According to DFT-PBEsol, tetragonal BrCo$_{2}$Na$_{5}$S$_{4}$ (I4mm) has a volume of the unit cell (24 atoms) of 490.5 Å³.

At the MACE-MPA-0 (machine-learned potential) level, AlGa2N2P (P3m1) shows a volume of the conventional unit cell (6 atoms) of 83.37 Å³.

At the DFT-PBEsol level, orthorhombic Co$_{2}$MnNi$_{4}$Pt (Pmm2) shows a unit-cell volume of 89.51 Å³ and a number of atoms in the cell of 8.

At the r2SCAN+rVV10 level, monoclinic ordered Sn$_{0.25}$Ge$_{0.25}$Si$_{0.5}$O$_{2}$ (P2/m) shows a volume of the unit cell of 109.5 Å³ and a number of atoms in the cell of 12.

According to DFT-r2SCAN, Tb4SiSe3 (I4/mmm) has a unit cell volume of 390.1 Å³ and a number of atoms in the cell of 16.

According to MACE-MPA-0 (machine-learned potential), tetragonal Ag$_{12}$Mn$_{3}$Sc (P4/mmm) (remark: not the ground state) has a cell volume (16 atoms) of 284.8 Å³.

At the DFT-r2SCAN level, Ag2CuF4 (Cmmm) shows a conventional cell volume of 185.6 Å³ and a number of formula units Z of 2.

According to EAM (force field), monoclinic AuNi (C2/m) has a unit cell volume of 112.1 Å³ and a number of atoms in the cell of 8.

According to LAK, tetragonal Cu$_{2}$Sb (P4/nmm) has a cell volume V (Z = 2) of 103.4 Å³.

According to DFT-r2SCAN, tetragonal GeRu$_{2}$Zn (P4/mmm) has a conventional cell volume (4 atoms) of 53.52 Å³.

According to PET-OMat-S+D3(BJ) (machine-learned potential), monoclinic GeN$_{2}$Na$_{2}$ (C2/m) has a unit cell volume (10 atoms) of 159.5 Å³ and a volume per atom of 15.95 Å³.

According to DFT-HSE06, Sc2TaAsO8 (Cmmm) has a unit cell volume (24 atoms) of 267.2 Å³.

According to DFT-HSE06, ScIn3S6 (R3) has a unit-cell volume (hexagonal axes) of 657.0 Å³, a number of formula units Z of 3 and a volume per atom of 21.90 Å³.

According to r2SCAN+rVV10, Ag3CdIn4 (P1) has a cell volume V of 174.7 Å³ and a number of formula units Z of 1.

At the DFT-r2SCAN level, tetragonal CInLa$_{2}$Y (P4/mmm) shows a volume of the conventional unit cell (Z = 1) of 137.1 Å³.

According to DFT-r2SCAN, triclinic Ca$_{2}$O$_{6}$SrTe (P-1) has a unit cell volume (Z = 2) of 270.0 Å³ and a volume per atom of 13.50 Å³.